DFT results

Ti3MgC in Pm-3m by PET-OMAD-S (machine-learned potential) => unit-cell volume (5 atoms) 74.59 Å³, volume per atom 14.92 Å³